DFT (PBEsol) run on AlIn3P3As (space group Pm) finished: lowest Γ-point phonon frequency excluding acoustic modes (imaginary reported as negative) = 43.68 cm^-1, orientation-averaged linear thermal expansion coefficient αL(300 K) = 4.341 10⁻⁶/K, macroscopic Grüneisen parameter at 300 K = 0.584, heat capacity Cp at 300 K = 180.40 J/(mol K), 298.15 K entropy = 248.40 J/(mol K)
DFT (r2SCAN) run on SrPt₂InSn (space group P2₁/m, monoclinic) finished: ΔE_hull = 0.0 meV/atom, atomisation energy per atom = 4.62 eV per atom, density of states at the Fermi energy = 0.47 per eV per atom, band value of the electronic specific heat coefficient = 5.55 mJ/(mol K²), ρ = 10.13 g cm⁻³, formation energy with SOC = -0.821 eV per atom
PET-OMAD-S (machine-learned potential) run on Pt₂CuAl (space group Pmmm, orthorhombic) finished: lowest Γ-point phonon frequency excluding acoustic modes (imaginary reported as negative) = 84.73 cm^-1, orientation-averaged linear thermal expansion coefficient αL(300 K) = 11.05 10⁻⁶/K, macroscopic Grüneisen parameter at 300 K = 2.345, heat capacity Cp at 300 K = 95.64 J/(mol K), 298.15 K entropy = 135.68 J/(mol K)
DFT (r2SCAN) run on Cu₃GeO₄ (space group Cm, monoclinic) finished: ΔE_hull = 122 meV/atom, atomisation energy per atom = 4.31 eV per atom, density of states at the Fermi energy = 0.36 per eV per atom, band value of the electronic specific heat coefficient = 6.72 mJ/(mol K²), ρ = 5.83 g cm⁻³
PBEsol+DMFT run on Mo2In2C (space group P63/mmc), +1% biaxial strain in the (0001) plane finished: electronic heat capacity coefficient = 6.055 mJ/(mol K²)
DFT (r2SCAN) run on Ti₃NbC₄ (space group Cmmm, orthorhombic) finished: constant-volume heat capacity at 50 K = 7.2 J/(mol K), constant-volume heat capacity at 100 K = 37.6 J/(mol K), constant-volume heat capacity at 200 K = 100.0 J/(mol K), constant-volume heat capacity at 298 K = 139.2 J/(mol K), constant-volume heat capacity at 600 K = 180.8 J/(mol K), constant-volume heat capacity at 1000 K = 192.0 J/(mol K)
PBEsol+DMFT run on Ti₃SnC (space group Pm3̄m, cubic) finished: electronic heat capacity coefficient = 12.865 mJ/(mol K²)
r²SCAN+rVV10 run on ZB InAs finished: phonon entropy Sph(50 K) = 12.4 J/(mol K), phonon entropy Sph(100 K) = 30.4 J/(mol K), phonon entropy Sph(200 K) = 58.2 J/(mol K), phonon entropy Sph(298 K) = 76.8 J/(mol K), phonon entropy Sph(600 K) = 110.6 J/(mol K), phonon entropy Sph(1000 K) = 136.0 J/(mol K); vs lab value: standard entropy 75.7 J/(mol K) (single crystal, 298 K)
DFT (r2SCAN) run on Mg6Sn2Si (space group Immm) finished: phonon entropy Sph(50 K) = 22.5 J/(mol K), phonon entropy Sph(100 K) = 82.8 J/(mol K), phonon entropy Sph(200 K) = 196.2 J/(mol K), phonon entropy Sph(298 K) = 276.3 J/(mol K), phonon entropy Sph(600 K) = 427.5 J/(mol K), phonon entropy Sph(1000 K) = 540.9 J/(mol K)
r²SCAN+rVV10, harmonic run on Y₂SnSe (space group I4₁/amd, tetragonal) finished: highest phonon frequency calculated with r2SCAN = 197 cm^-1, lattice vibrational entropy (r2SCAN, T = 298 K) = 152.0 J/(mol K), largest-magnitude imaginary frequency in the r2SCAN phonon spectrum (shown as negative, 0 if none) = 0 cm^-1, RMS displacement of Sn along one axis at 0 K (r2SCAN) = 0.0361 Å, average vibrational frequency of Sn (r2SCAN) = 129 cm^-1, r²SCAN average force constant of tin = 132 N/m
PBEsol+DMFT run on IrRu6 (space group R-3m) finished: electronic heat capacity coefficient = 20.461 mJ/(mol K²)
PBEsol+DMFT run on Fe₄Al₃(001) (space group I4/mmm, tetragonal), thickness t = 9.8 Å finished: electronic heat capacity coefficient = 175.28 mJ/(mol K²)
r²SCAN+rVV10 run on Tb₅CoSb₂ (space group Pnma, orthorhombic) finished: ΔE_hull = 0.0 meV/atom, density of states at the Fermi energy = 0.40 per eV per atom, band value of the electronic specific heat coefficient = 7.60 mJ/(mol K²), ρ = 8.74 g cm⁻³, total magnetization excluding 4f moments = 0.00 μB per formula unit
DFT (r2SCAN) run on Y₂CuZnAs₂O₂ (space group P4̄m2, tetragonal) finished: constant-volume heat capacity at 50 K = 52.0 J/(mol K), constant-volume heat capacity at 100 K = 108.0 J/(mol K), constant-volume heat capacity at 200 K = 158.4 J/(mol K), constant-volume heat capacity at 298 K = 176.8 J/(mol K), constant-volume heat capacity at 600 K = 192.8 J/(mol K), constant-volume heat capacity at 1000 K = 196.8 J/(mol K)
r²SCAN+rVV10 run on PBr₇ (space group Pnma, orthorhombic) finished: phonon entropy Sph(50 K) = 89.6 J/(mol K), phonon entropy Sph(100 K) = 179.2 J/(mol K), phonon entropy Sph(200 K) = 292.8 J/(mol K), phonon entropy Sph(298 K) = 365.6 J/(mol K), phonon entropy Sph(600 K) = 500.0 J/(mol K), phonon entropy Sph(1000 K) = 600.8 J/(mol K)
r²SCAN+rVV10, harmonic, at constant volume run on TlIn₂F₇ (space group C2/m, monoclinic) finished: lattice specific heat at 298 K in the harmonic approximation (r2SCAN) = 217 J/(mol K)
DFT (r2SCAN) run on Sc2Mg2Cu3 (space group R-3m) finished: ΔE_hull = 65 meV/atom, atomisation energy per atom = 3.44 eV per atom, density of states at the Fermi energy = 0.48 per eV per atom, band value of the electronic specific heat coefficient = 7.98 mJ/(mol K²), ρ = 4.41 g cm⁻³
DFT (r2SCAN) run on Ca3Rh2Pd2As4 (space group P-3m1) finished: ΔE_hull = 36 meV/atom, atomisation energy per atom = 4.29 eV per atom, density of states at the Fermi energy = 0.51 per eV per atom, band value of the electronic specific heat coefficient = 13.3 mJ/(mol K²), ρ = 6.15 g cm⁻³
PBEsol+DMFT run on B19 MoPt, biaxial ε∥ = -1.5%, (001) plane finished: electronic heat capacity coefficient = 3.676 mJ/(mol K²)
DFT (r2SCAN) run on Nb₂Co₃Ir₃ (space group Pm, monoclinic) finished: ΔE_hull = 14 meV/atom, atomisation energy per atom = 6.43 eV per atom, density of states at the Fermi energy = 0.47 per eV per atom, band value of the electronic specific heat coefficient = 8.96 mJ/(mol K²), ρ = 14.22 g cm⁻³, formation energy with SOC = -0.381 eV per atom
DFT (r2SCAN) run on TiV₃Mo₄ (space group P4/mmm, tetragonal) finished: ΔE_hull = 40 meV/atom, atomisation energy per atom = 5.24 eV per atom, density of states at the Fermi energy = 1.05 per eV per atom, band value of the electronic specific heat coefficient = 19.76 mJ/(mol K²), ρ = 8.31 g cm⁻³
PET-MAD, harmonic, at constant volume, on a structure that the potential relaxed and DFT didn't run on WOI₂ (space group Pmmn, orthorhombic) finished: harmonic heat capacity at 298 K by a learned potential = 90.4 J/(mol K)
PBEsol+DMFT run on Pb2MoO4 (space group I4/mmm) finished: electronic heat capacity coefficient = 10.521 mJ/(mol K²)
r²SCAN+rVV10 run on PdGe₄ (space group P4/nbm, tetragonal) finished: ΔE_hull = 253 meV/atom, atomisation energy per atom = 4.06 eV per atom, density of states at the Fermi energy = 0.40 per eV per atom, band value of the electronic specific heat coefficient = 4.70 mJ/(mol K²), ρ = 7.31 g cm⁻³